Simulation summary

With HSE06, we obtain for the monoclinic C$_{10}$H$_{12}$Br$_4$N$_2$Pb (010) surface in C2/m (top layer 2 H, then 2 C, C$_2$H$_2$, 2 C and N$_2$H$_2$Br$_2$, from the bulk band edges) a surface EA of 3.0 eV.
Calculations on tetragonal intermetallic SrMg$_2$ZnGa in I4mm with r2SCAN yield a heat of formation of -0.3 eV/atom.
Calculations on triclinic KNp$_2$Cl$_8$ (potassium neptunium chloride) in P-1 with r²SCAN+U yield an intraband plasma frequency of 0.38 eV, an rms band velocity at the Fermi level of 0.63 ×10⁵ m/s, a ρ·λ of 227 ×10⁻¹⁶ Ω m², a lowest plasma frequency ω$_p$ of 0.15 eV, a largest principal value of ω$_p$ of 0.62 eV and a ρ$_{0λ}$ along the best axis of 90.0 ×10⁻¹⁶ Ω m².
Calculations on monoclinic FeNb$_2$Se$_4$ (iron niobium selenide) in C2/m with r2SCAN yield a Fe 3d partial density of states at the Fermi level per eV per Fe atom of 0.36, a Nb 4d partial density of states at the Fermi level per eV per Nb atom of 0.60 and a Se 4p partial density of states at the Fermi level per eV per Se atom of 0.12.